Q: What does r2SCAN give for ZrCoNiSi₂ (I-4m2)?
A: The volume scaling exponent of the magnetic moment is 1.67 and the hydrostatic bulk modulus is 179 GPa.